First-principles data

Rb4I3BrF4 [Amm2] by r²SCAN+D3(BJ)-ATM -> unit cell volume 695.6 Å³, number of formula units Z 2, volume per atom 28.98 Å³
RuAgCo2Al4 [I4/mmm] by HSE06 hybrid DFT -> unit cell volume 203.9 Å³, number of atoms in the cell 16
SrNiGeSi2 [I4mm] by r2SCAN meta-GGA -> unit cell volume 176.7 Å³, number of atoms in the cell 10
M-YTaO4 [C2/c] by r2SCAN meta-GGA -> unit cell volume 295.1 Å³, number of atoms in the cell 24
ordered Ge0.5Si0.5O2 [F-43m] by DFT (PBE) -> unit cell volume 463.1 Å³, number of atoms in the cell 24
Pt4Ni5PdCu2 [I4mm] by DFT (PBEsol) -> unit cell volume 301.3 Å³, number of atoms in the cell 24
Cr2GeC MAX phase by BEEF-vdW -> unit cell volume (8 atoms) 91.20 Å³, volume per atom 11.40 Å³
Li2Ba2NpS5 [C2/m] by r2SCAN meta-GGA -> unit cell volume 491.2 Å³, number of atoms in the cell 20
CuFeF3 [P2_1/c] by PBE+U -> unit cell volume (20 atoms) 262.4 Å³
Li2MgTiO4 [P4/nmm] by DFT (PBE) -> unit cell volume 145.1 Å³, number of atoms in the cell 16
KNaLiAsS4 [I-4] by r2SCAN meta-GGA -> unit cell volume (16 atoms) 382.3 Å³
Al2CO [I-42d] by r2SCAN meta-GGA -> unit cell volume 178.7 Å³, number of atoms in the cell 16
AgAuIn2 [P-3m1] by OFR2 -> unit cell volume (Z = 1) 88.38 Å³
BaSr2Cu3O6 [C2/m] by DFT (PBEsol) -> unit cell volume (Z = 2) 325.6 Å³
Zr2VCrGe2 [Immm] by r²SCAN+rVV10 (remark: doubtful: the cells may be in different spin or electronic states, so their differences needn't come from the stated change) -> unit cell volume (Z = 2) 204.3 Å³, volume per atom 17.03 Å³
ordered Hf0.5Zr0.5O2 [Pc] by DFT (PBEsol) -> unit cell volume (12 atoms) 133.2 Å³
Sr3Y2Pt4 [C2/m] by DFT (PBEsol) -> unit cell volume (Z = 2) 478.2 Å³
NbMo2Si6 [C222] by DFT (PBEsol) -> unit cell volume (Z = 2) 244.6 Å³
SnSi2 [I-4m2] by DFT-LDA -> unit cell volume 286.6 Å³, number of atoms in the cell 12
Rb2MgI4 [I4/mmm] by DFT (PBEsol) -> unit cell volume 594.8 Å³, number of formula units Z 2
LiSrAs [P-62m] by r2SCAN meta-GGA -> unit cell volume (9 atoms) 216.4 Å³
ZnSnO3 [R32] by DFT-LDA -> unit cell volume (hexagonal axes) 335.6 Å³, number of atoms in the cell 30
Sc6Zn6SnGe2 [C2/m] by SevenNet-l3i5 (machine-learned potential) -> unit cell volume 541.9 Å³, number of formula units Z 2
KWF6 [Immm] by r²SCAN+U -> unit cell volume 374.7 Å³, number of atoms in the cell 16, volume per atom 23.42 Å³